Calculated properties

ordered In0.25Ga0.25Al0.5N (Amm2) by DD-RSH-CAM → theoretical band-gap energy 3.29 eV
strontium palladium aluminum silicide (Sr$_{2}$Pd$_{6}$AlSi) (C2/m, No. 12) by r²SCAN → 4d orbital population per Pd atom (occupied states) 9.5, occupied Pd 4d band center relative to the Fermi level -2.97 eV, 3p orbital population per Al atom (occupied states) 2.3, occupied Al 3p band center relative to the Fermi level -2.65 eV, 3p orbital population per Si atom (occupied states) 2.9, occupied Si 3p band center relative to the Fermi level -3.53 eV
cesium chromium selenide (Cs$_{2}$CrSe$_{3}$) (Cmcm, No. 63) by r2SCAN+rVV10 → absolute value of the nuclear quadrupole coupling constant of chromium 19.5 MHz, highest NQR transition frequency for Cr 9.81 MHz
francium palladium fluoride (FrPdF$_{5}$) (Imma, No. 74) by r2SCAN shifted to the HSE06 gap → refractive index n$_{a}$ at 589 nm 1.97, real part of the refractive index for E ∥ b at 589 nm 1.77, real part of the refractive index for E ∥ c at 589 nm 1.80
Cu$_{2}$In$_{2}$SeS$_{3}$ (C2, No. 5), free carriers (electrons) by r2SCAN + SOC (remark: The undoped crystal's own electrons and holes change the coefficient by 10 μV/K or more up to 10¹⁸ per cm³ at 600 K and up to 10¹⁹ at 900 K, and the second set's often at heavier doping and lower temperature too. Those values hang on the gap, and on giving electrons and holes the same relaxation time. r2SCAN usually makes a gap too narrow. HSE06 gives these bands a gap of 1.09 eV) → maximum power factor divided by relaxation time at 300 K 0.98 ×10¹⁰ W/(m K² s), maximum power factor divided by relaxation time at 600 K 2.8 ×10¹⁰ W/(m K² s), maximum power factor divided by relaxation time at 900 K 5.5 ×10¹⁰ W/(m K² s)
rhodium molybdenum oxide (RhMoO$_{4}$) (I4$_{1}$md, No. 109) by r2SCAN+U → average Bader volume per Rh atom 11.5 Å³, average Bader volume per Mo atom 9.7 Å³, average Bader volume per O atom 11.1 Å³
sodium strontium tantalum oxide (NaSr$_{4}$Ta$_{3}$O$_{12}$) (Im$\bar{3}$m, No. 229) by r²SCAN → average volume per atom 13.4 A^3/atom
Y-Cu-Au compound Y$_{6}$CuAu$_{5}$ (Cmmm, No. 65) by r²SCAN → average volume per atom 22.7 A^3/atom
Ba2BiAmO6 (C2/m) by HSE → theoretical band-gap energy 1.45 eV
Ca2Al2Ge2Te (R-3m), start: HSE06 by G0W0 from HSE06 → lowest direct HSE06+G0W0 bandgap 0.84 eV, difference between the lowest direct and fundamental band gaps (E$_{dir}$ − E$_{g}$) from G₀W₀ on top of HSE06 0.24 eV
BaPt(AsO$_{4}$)$_{2}$ (P$\bar{3}$, No. 147) by r²SCAN → valence-band hole effective mass within the ab plane 9.0 m₀, hole effective mass along the c axis 3.3 m₀
Nb-Ni compound NbNi$_{7}$ (Fm$\bar{3}$m, No. 225) by MACE-MPA-0 (machine-learned potential) (remark: without LO-TO splitting) → highest Γ-point phonon frequency 258 1/cm